Calculated properties

Compound & Symmetry & Theory & Result & expt. \\
\hline
indium gallium fluoride (InGa2F9) & P321 & r²SCAN & shear modulus 36 GPa; Young's modulus 76 GPa & - \\
lanthanum indium germanide (La4In3Ge) & Pmm2 & r²SCAN & shear modulus 28.2 GPa; Young's modulus 71.8 GPa; Poisson ratio 0.27; density 6.39 g/cm³; hydrostatic bulk modulus 52.5 GPa; universal anisotropy index 0.68 & - \\
Dy-Co-Ga compound Dy8CoGa3 & P63mc & r²SCAN & shear modulus 31.3 GPa; Young's modulus 79.6 GPa; Poisson ratio 0.27; density 8.80 g/cm³; hydrostatic bulk modulus 57.4 GPa; universal anisotropy index 0.59 & - \\
Mg-Ti-Rh-In compound MgTiRhIn & P4mm & r²SCAN & shear modulus 51.5 GPa; Young's modulus 130 GPa; Poisson ratio 0.26; density 6.80 g/cm³; hydrostatic bulk modulus 87.5 GPa; universal anisotropy index 0.84 & - \\
Mn2CrGeS6 & R3 & r²SCAN & shear modulus 38.9 GPa; Young's modulus 101 GPa; Poisson ratio 0.30; density 3.93 g/cm³; hydrostatic bulk modulus 83.2 GPa; universal anisotropy index 0.09 & - \\
Ca2MgAl2Si3O12 & P-1 & r²SCAN & shear modulus 80.3 GPa; Young's modulus 200 GPa; Poisson ratio 0.25; density 3.36 g/cm³; hydrostatic bulk modulus 128 GPa; universal anisotropy index 0.27 & - \\
NbO(AsO4) & Pnma & r²SCAN & shear modulus 40.8 GPa; Young's modulus 110 GPa; Poisson ratio 0.34; density 3.72 g/cm³; hydrostatic bulk modulus 116 GPa; universal anisotropy index 1.1 & - \\
titanium ruthenium silicide (TiRu6Si5) & Cmmm & r²SCAN & shear modulus 118 GPa; Young's modulus 310 GPa & - \\
Ru-Ir-Ga compound RuIr5Ga4 & P4/mmm & r²SCAN & shear modulus 101 GPa; Young's modulus 268 GPa; Poisson ratio 0.33; density 16 g/cm³; hydrostatic bulk modulus 260 GPa; universal anisotropy index 0.74 & - \\
copper aluminum telluride (CuAl5Te8) & P-42m & r2SCAN+rVV10 & shear modulus 22 GPa; Young's modulus 56 GPa & - \\
SrAs2P & C2/m & r2SCAN+rVV10 & shear modulus 26 GPa; Young's modulus 66 GPa & - \\
Sr-Mg-Al-Sn compound SrMgAl2Sn & Imm2 & r²SCAN & shear modulus 28.6 GPa; Young's modulus 71.7 GPa; Poisson ratio 0.25; density 3.77 g/cm³; hydrostatic bulk modulus 48.5 GPa; universal anisotropy index 0.05 & - \\
α-tungsten monoboride & I41/amd & r²SCAN & shear modulus 221 GPa; Young's modulus 550 GPa & WB (β, orthorhombic Bf CrB-type, Cmcm): Young's modulus 608 GPa \\
In2SbP & I-42d & r2SCAN+rVV10 & shear modulus 28 GPa; Young's modulus 71 GPa & - \\
lanthanum silver telluride (LaAgTe2) & P21/c & r2SCAN+rVV10 & shear modulus 22.0 GPa; Young's modulus 57.1 GPa; Poisson ratio 0.30; density 7.01 g/cm³; hydrostatic bulk modulus 45.0 GPa; universal anisotropy index 0.58 & - \\
praseodymium nickel germanide (PrNi2Ge2) & I4/mmm & r²SCAN & shear modulus 53 GPa; Young's modulus 139 GPa & - \\
Y4GaGeTe2 & P2/m & r2SCAN+rVV10 & shear modulus 27.1 GPa; Young's modulus 71.2 GPa; Poisson ratio 0.31; density 5.71 g/cm³; hydrostatic bulk modulus 63.7 GPa; universal anisotropy index 5.6 & - \\
Al(TeO3)F & P21/c & r²SCAN & shear modulus 59.0 GPa; Young's modulus 145 GPa; Poisson ratio 0.23; density 5.04 g/cm³; hydrostatic bulk modulus 84.1 GPa; universal anisotropy index 0.55 & - \\
zirconium copper carbide (Zr3Cu3C) & Fd-3m & r²SCAN & shear modulus 74 GPa; Young's modulus 192 GPa & - \\
AgAl(SeO4)2 & C2/m & r²SCAN & shear modulus 29.2 GPa; Young's modulus 73.8 GPa; Poisson ratio 0.26; density 4.49 g/cm³; hydrostatic bulk modulus 36.2 GPa; universal anisotropy index 3.3 & - \\
potassium sodium molybdenum oxide (KNaMo2O6) & P4/mmm & r²SCAN & shear modulus 118 GPa; Young's modulus 298 GPa & - \\
barium iridium oxide (Ba4Ir3O12) & R-3m & r²SCAN & shear modulus 14 GPa; Young's modulus 40 GPa & - \\
Heusler Co2MnSb & - & r²SCAN & shear modulus 89 GPa; Young's modulus 231 GPa & - \\
C10H10CuN6O6 & P-1 & r2SCAN+rVV10 & shear modulus 9.4 GPa; Young's modulus 24.2 GPa; Poisson ratio 0.29; density 1.80 g/cm³; hydrostatic bulk modulus 12.9 GPa; universal anisotropy index 12 & - \\